Formula	Symmetry	Case	Method	Remark	Result
Ba6Sc2Al4O15	P2/c, #13	N(O), 2e site (0, 0.72, 0.25)	r²SCAN with HSE06 band edges	further charges may be stable	(+2/+3) charge transition level above the VBM 0.92 eV; (+2/+3) charge transition level below the CBM 4.45 eV; (0/+2) charge transition level above the VBM 1.88 eV; (0/+2) charge transition level below the CBM 3.50 eV; (−1/0) charge transition level above the VBM 2.26 eV; (−1/0) charge transition level below the CBM 3.11 eV
RbPbCuCl4	P21/m, #11	-	r²SCAN+rVV10	-	ΔE_f -1.46 eV per atom
C17H12Br2N4O2S	P-1, #2	-	r²SCAN+rVV10	-	ΔE_f -0.05 eV per atom
neodymium triformate (Nd(HCO2)3)	R3m, #160	-	r²SCAN	-	conduction-band effective mass 1.40 m_e
filled skutterudite ThFe4P12	-	-	r²SCAN + SOC	The undoped crystal's own electrons and holes change the coefficient by 10 μV/K or more up to 10¹⁸ per cm³ at 900 K, and the second set's often at heavier doping and lower temperature too. Those values hang on the gap, and on giving electrons and holes the same relaxation time. r2SCAN usually makes a gap too narrow. HSE06 gives these bands a gap of 1.05 eV	S (undoped, 600 K) 372 uV/K; S (undoped, 900 K) 239 uV/K
CaZn2(AsO4)2	P-1, #2	-	r²SCAN	-	electron DOS mass m_de 0.43 m_e; N_c at room temperature 7e+18 cm⁻³; energy separation between the two lowest conduction bands 1.82 eV; m_h 9.0 m_e; effective hole mass for density of states calculations 9.5 m_e; N_v at room temperature 7.3e+20 cm⁻³
WPO5	C2/c	N substituting for O (site 1 of 3), 1 in 20	r²SCAN	-	electronic DOS in a window of about ±0.4 eV centered on the Fermi energy 0.370 states/eV per atom
TaPt2Ag	I4/mmm	-	BEEF-vdW	doubtful: it includes the strain energy of another functional's geometry	ΔE_f -0.33 eV per atom
Cd2ZnSe3	Imm2, #44	V(Zn), growth conditions giving the lowest defect formation energy	r²SCAN+rVV10 with HSE06 band edges	-	E_f(q = +4, E_F = E_VBM) 2.69 eV; E_f(q = +2, E_F = E_VBM) 1.80 eV; E_f(q = 0, E_F = E_VBM) 2.35 eV; E_f(q = -1, E_F = E_VBM) 2.38 eV; E_f(q = -2, E_F = E_VBM) 3.25 eV
dirubidium chromium tetrachloride (Rb2CrCl4)	Cmce, #64	-	r²SCAN+U+rVV10	-	conduction-band effective mass 1.60 m_e
SrZn2O3	Immm, #71	-	HSE06 with spin-orbit coupling where it matters, averaged at 300 K, over all directions	-	avg. m_h* at the HSE06 level 1.10 m_e
ZrTiAg	P4/nmm	-	r²SCAN	-	d_NN(Ti–Ti) 2.78 angstrom; d_NN(Ag–Ag) 2.88 angstrom; shortest Zr–Ag distance 2.94 angstrom
ScTeSe	P-1, #2	temperature: 600, bands: hse06, carriers: electrons, doping: 19	perturbation theory (r²SCAN)	-	ε_∞ (AMSET input) 25.0
Sr2Al2Br	R-3m, #166	-	r²SCAN+rVV10	-	D(E_F) 0.34 per eV per atom
Ca2InBi4	I4/mmm, #139	-	r²SCAN+rVV10	metallic, and in good metals electrons carry most of the heat	Pugh's ratio B/G 2.70; longitudinal wave velocity 2.88 km/s; transverse speed of sound 1.43 km/s; average sound velocity 1.61 km/s; Debye temperature T_D 152 K; minimum phonon thermal conductivity 0.32 W m⁻¹ K⁻¹
KNa2AlO3	Pnma	-	r²SCAN	-	principal EFG component V_zz at the K site -4.73 ×10²¹ V/m²; quadrupole asymmetry parameter for potassium 0.17; size of the K NMR quadrupolar coupling C_Q 6.89 MHz; highest K NQR frequency 3.46 MHz; principal EFG component V_zz at the Na site 1.04 ×10²¹ V/m²; quadrupole asymmetry parameter for sodium 0.36
K3Cd2SbO6	C2/m	-	r²SCAN shifted to the HSE06 gap	-	direct optical absorption onset E_onset at 1 μm⁻¹ 4.15 eV; computed absorption onset relative to the band gap 0.82 eV; direct optical absorption onset E_onset at 10 μm⁻¹ 4.70 eV; direct optical absorption coefficient α at λ = 589 nm 0.00 per μm; η_max of an ideal 0.5 μm thick solar cell (direct transitions only) 0.3 %
CsBePuSe3	P21/m, #11	-	r²SCAN+rVV10	-	ΔE_f -1.48 eV per atom
In3P2As	Imm2, #44	-	r²SCAN+SOC	doubtful: it includes the strain energy of another functional's geometry	ΔE_f -0.38 eV per atom
NaFeS2	C2/m, #12	-	r²SCAN+rVV10	elastically unstable	44 component of the elastic stiffness tensor in Voigt notation 1.3 GPa; 55 component of the elastic stiffness tensor in Voigt notation 3.4 GPa; 66 component of the elastic stiffness tensor in Voigt notation -1.6 GPa; 15 component of the elastic stiffness tensor in Voigt notation -1.1 GPa; 25 component of the elastic stiffness tensor in Voigt notation -1.7 GPa; 35 component of the elastic stiffness tensor in Voigt notation 0.5 GPa
Li2ScAlS4	C2, #5	-	r²SCAN	-	magnetic moment per atom 0.00 μB/atom
C22H23ClN2O3	P1, #1	-	r²SCAN+rVV10	-	a-axis electron effective mass 3.1 m_e
Ba2Cu2CrF12	P-1, #2	-	r²SCAN+U	-	bulk modulus B 67 GPa
Cs2Pr2PaSe6	C2/m, #12	-	r²SCAN+rVV10 shifted to the HSE06 gap	-	n_∞ 2.17; ion-clamped dielectric constant 4.69; refractive index at 589 nm 2.40; birefringence in the long-wavelength limit 0.157; birefringence (λ = 589 nm) 0.365; direct optical absorption onset E_onset at 1 μm⁻¹ 2.08 eV